{"formula": "tetragonal NbV4W5", "sg": "P4/mmm, tetragonal", "xc": "r²SCAN", "energy above hull [meV/atom]": 43, "cohesive energy [eV/atom]": 6.55, "states at Fermi level [per eV per atom]": 0.78, "unenhanced Sommerfeld coefficient [mJ/(mol K²)]": 18.4, "density [g/cm³]": 13.55, "formation energy with spin-orbit coupling [eV/atom]": -0.038}
{"formula": "LaPd6Zn", "sg": "P4/mmm", "xc": "r²SCAN", "energy above hull [meV/atom]": 64, "cohesive energy [eV/atom]": 4.29, "states at Fermi level [per eV per atom]": 0.73, "unenhanced Sommerfeld coefficient [mJ/(mol K²)]": 13.68, "density [g/cm³]": 10.52}
{"formula": "monoclinic C3Nb2Sn3Ti4", "sg": "C2/c, monoclinic", "xc": "r²SCAN", "energy above hull [meV/atom]": 0.0, "cohesive energy [eV/atom]": 6.05, "states at Fermi level [per eV per atom]": 0.49, "unenhanced Sommerfeld coefficient [mJ/(mol K²)]": 13.8, "density [g/cm³]": 7.03, "formation energy with spin-orbit coupling [eV/atom]": -0.697}
{"formula": "VFe2Pd5", "sg": "Pbam", "xc": "r²SCAN", "energy above hull [meV/atom]": 21, "cohesive energy [eV/atom]": 4.52, "states at Fermi level [per eV per atom]": 0.66, "unenhanced Sommerfeld coefficient [mJ/(mol K²)]": 12.40, "density [g/cm³]": 10.14}
{"formula": "tetragonal Ca2NPdRu", "sg": "P4/mmm, tetragonal", "xc": "r²SCAN", "energy above hull [meV/atom]": 105, "cohesive energy [eV/atom]": 4.46, "states at Fermi level [per eV per atom]": 0.41, "unenhanced Sommerfeld coefficient [mJ/(mol K²)]": 4.80, "density [g/cm³]": 5.51}
{"formula": "rhombohedral Rh2Sn4Zn", "sg": "R-3m, rhombohedral", "xc": "r²SCAN", "energy above hull [meV/atom]": 41, "cohesive energy [eV/atom]": 3.95, "states at Fermi level [per eV per atom]": 0.37, "unenhanced Sommerfeld coefficient [mJ/(mol K²)]": 6.16, "density [g/cm³]": 8.50, "formation energy with spin-orbit coupling [eV/atom]": -0.320}
{"formula": "NiIr3Si2", "sg": "P-4m2", "xc": "r²SCAN", "energy above hull [meV/atom]": 34, "cohesive energy [eV/atom]": 6.43, "states at Fermi level [per eV per atom]": 0.54, "unenhanced Sommerfeld coefficient [mJ/(mol K²)]": 7.56, "density [g/cm³]": 13.5, "formation energy with spin-orbit coupling [eV/atom]": -0.520}
{"formula": "rhombohedral P3SSe4Y8", "sg": "R-3m, rhombohedral", "xc": "r²SCAN", "energy above hull [meV/atom]": 0.0, "cohesive energy [eV/atom]": 5.59, "states at Fermi level [per eV per atom]": 0.29, "unenhanced Sommerfeld coefficient [mJ/(mol K²)]": 10.7, "density [g/cm³]": 5.14}
{"formula": "tetragonal P5ScZr4", "sg": "I4/mmm, tetragonal", "xc": "r²SCAN", "energy above hull [meV/atom]": 29, "cohesive energy [eV/atom]": 5.93, "states at Fermi level [per eV per atom]": 0.41, "unenhanced Sommerfeld coefficient [mJ/(mol K²)]": 9.8, "density [g/cm³]": 5.06}
{"formula": "Ba2Mg4InSi3", "sg": "P-4m2", "xc": "r²SCAN", "energy above hull [meV/atom]": 56, "cohesive energy [eV/atom]": 3.09, "states at Fermi level [per eV per atom]": 0.28, "unenhanced Sommerfeld coefficient [mJ/(mol K²)]": 6.5, "density [g/cm³]": 3.75}
{"formula": "tetragonal Ga2SnTa5", "sg": "I4/mcm, tetragonal", "xc": "r²SCAN", "energy above hull [meV/atom]": 12, "cohesive energy [eV/atom]": 6.33, "states at Fermi level [per eV per atom]": 0.44, "unenhanced Sommerfeld coefficient [mJ/(mol K²)]": 8.24, "density [g/cm³]": 13.87, "formation energy with spin-orbit coupling [eV/atom]": -0.256}
{"formula": "EuAg4In8", "sg": "I4/mmm", "xc": "r²SCAN", "energy above hull [meV/atom]": 27, "cohesive energy [eV/atom]": 2.71, "states at Fermi level [per eV per atom]": 0.31, "unenhanced Sommerfeld coefficient [mJ/(mol K²)]": 9.5, "density [g/cm³]": 8.44}
{"formula": "tetragonal Al2BiPd9", "sg": "P4/mmm, tetragonal", "xc": "r²SCAN", "energy above hull [meV/atom]": 26, "cohesive energy [eV/atom]": 4.35, "states at Fermi level [per eV per atom]": 0.62, "unenhanced Sommerfeld coefficient [mJ/(mol K²)]": 17.5, "density [g/cm³]": 10.97, "formation energy with spin-orbit coupling [eV/atom]": -0.470}
{"formula": "tetragonal AgPd6V", "sg": "P4/mmm, tetragonal", "xc": "r²SCAN", "energy above hull [meV/atom]": 7, "cohesive energy [eV/atom]": 4.20, "states at Fermi level [per eV per atom]": 0.94, "unenhanced Sommerfeld coefficient [mJ/(mol K²)]": 17.76, "density [g/cm³]": 11.07}
{"formula": "tetragonal barium triselenide (BaSe3)", "sg": "P4mm, tetragonal", "xc": "r2SCAN+rVV10", "energy above hull [meV/atom]": 97, "cohesive energy [eV/atom]": 3.75, "states at Fermi level [per eV per atom]": 0.13, "unenhanced Sommerfeld coefficient [mJ/(mol K²)]": 1.24, "density [g/cm³]": 5.38, "experimental value": "BaSe3 (BaS3 type, P-421m): density = 5.52 g/cm³ (X-ray powder diffraction)"}
{"formula": "tetragonal ordered YIn0.5Ga0.5", "sg": "P4/mmm, tetragonal", "xc": "r²SCAN", "energy above hull [meV/atom]": 75, "cohesive energy [eV/atom]": 3.99, "states at Fermi level [per eV per atom]": 0.49, "unenhanced Sommerfeld coefficient [mJ/(mol K²)]": 2.32, "density [g/cm³]": 6.14}